Simulation summary

Rh-Ni-Cu compound RhNi6Cu in P4/mmm by optPBE-vdW (remark: another spin order may be lower) → total spin moment 3.98 μB per formula unit